{"compound": "zinc-blende InP", "space_group": "F-43m", "method": "SCAN", "unit cell volume (8 atoms) [Å³]": 203.3}
{"compound": "ordered Sc₀.₅In₀.₅N", "space_group": "Amm2", "method": "PBEsol", "unit cell volume [Å³]": 285.3, "number of atoms in the cell": 24}
{"compound": "Y₂Ni₉Be₈", "space_group": "R3̄m", "method": "r2SCAN", "unit cell volume (hexagonal axes) [Å³]": 635.0, "number of atoms in the cell": 57}
{"compound": "CsHgZnF₆", "space_group": "Imma", "method": "r2SCAN", "unit cell volume (36 atoms) [Å³]": 631.1}
{"compound": "HoNiSn", "space_group": "P-62m", "method": "r2SCAN", "unit cell volume [Å³]": 175.0, "number of formula units Z": 3, "volume per atom [Å³]": 19.45}
{"compound": "Sb₂SeTe₂", "space_group": "C2/m", "method": "LDA", "unit cell volume (Z = 4) [Å³]": 579.2}
{"compound": "Ti₄PtAg", "space_group": "P4/mmm", "method": "HSE06", "unit cell volume [Å³]": 99.32, "number of formula units Z": 1}
{"compound": "MnGa4P5", "space_group": "I-4", "method": "r2SCAN", "unit cell volume [Å³]": 407.2, "number of atoms in the cell": 20}
{"compound": "Ti₃Mn₂Au", "space_group": "P4/mmm", "method": "r2SCAN", "unit cell volume (Z = 1) [Å³]": 92.40}
{"compound": "SnHfSi₂O₈", "space_group": "C2/m", "method": "PET-OMAD-S (machine-learned potential)", "unit cell volume (Z = 2) [Å³]": 240.4}
{"compound": "AgGaSe₂", "space_group": "P4₂/m", "method": "OFR2", "unit cell volume (Z = 2) [Å³]": 237.1}
{"compound": "Rb₂MoF₄Br₂", "space_group": "I4/mmm", "method": "BEEF-vdW", "unit cell volume [Å³]": 462.9, "number of atoms in the cell": 18}
{"compound": "La2O2(SO4)", "space_group": "C2/c", "method": "LDA", "unit cell volume (Z = 4) [Å³]": 469.8, "volume per atom [Å³]": 13.05}
{"compound": "Cs2CuInCl6", "space_group": "Fm-3m", "method": "HSE06", "unit cell volume [Å³]": 1101, "number of atoms in the cell": 40, "volume per atom [Å³]": 27.52}
{"compound": "MgZnSe₂", "space_group": "R3̄m", "method": "AM05", "unit cell volume (hexagonal axes) [Å³]": 232.5, "number of formula units Z": 3}
{"compound": "FeCo₄Al₃", "space_group": "Im3̄m", "method": "r2SCAN", "unit cell volume [Å³]": 180.5, "number of formula units Z": 2}
{"compound": "In₂Al₄As₅Sb", "space_group": "P3m1", "method": "rSCAN", "unit cell volume (Z = 1) [Å³]": 308.7}
{"compound": "Li₃Cu₁₂Si₄", "space_group": "I4̄3d", "method": "r2SCAN", "unit cell volume (76 atoms) [Å³]": 890.7}
{"compound": "ZrSiO₄", "space_group": "Pmc2₁", "method": "PBEsol", "unit cell volume (Z = 2) [Å³]": 205.7}
{"compound": "hexagonal Na3Sb", "space_group": "P63/mmc", "method": "PBEsol", "unit cell volume [Å³]": 231.3, "number of formula units Z": 2}
{"compound": "AuGaAl", "space_group": "F-43m", "method": "PBEsol", "unit cell volume [Å³]": 218.4, "number of formula units Z": 4}
{"compound": "α-Ti", "method": "GFN1-xTB (tight binding)", "unit cell volume [Å³]": 36.51, "number of atoms in the cell": 2, "volume per atom [Å³]": 18.26}
{"compound": "Ca2Ni2Zn", "space_group": "Immm", "method": "PET-OMat-S (machine-learned potential)", "unit cell volume (Z = 2) [Å³]": 192.2}
{"compound": "YSc₂In₂N₅", "space_group": "I4/mmm", "method": "PET-OMAD-S (machine-learned potential)", "unit cell volume [Å³]": 248.5, "number of atoms in the cell": 20}
{"compound": "Cr", "space_group": "Fm-3m", "method": "PBE", "unit cell volume (4 atoms) [Å³]": 47.52}
{"compound": "alpha-WC", "method": "LDA", "unit cell volume (Z = 1) [Å³]": 20.21}
{"compound": "CsCl-type CsBr", "method": "r2SCAN", "unit cell volume (2 atoms) [Å³]": 80.82}
{"compound": "ZnIn₂GeN₄", "space_group": "I4̄2m", "method": "r2SCAN", "unit cell volume (16 atoms) [Å³]": 214.1, "volume per atom [Å³]": 13.38}
{"compound": "PdSn₂", "space_group": "Fm3̄m", "method": "PBEsol", "unit cell volume (12 atoms) [Å³]": 269.0}
{"compound": "PbCdSn2Se4", "space_group": "I4/mmm", "method": "PBEsol", "unit cell volume [Å³]": 413.9, "number of formula units Z": 2}
{"compound": "LaAc₂CuS₅", "space_group": "Cmc2₁", "method": "r2SCAN", "unit cell volume [Å³]": 887.4, "number of formula units Z": 4, "volume per atom [Å³]": 24.65}
{"compound": "PtNi₃Ge₂Si₂", "space_group": "Amm2", "method": "PBE", "unit cell volume [Å³]": 213.9, "number of formula units Z": 2}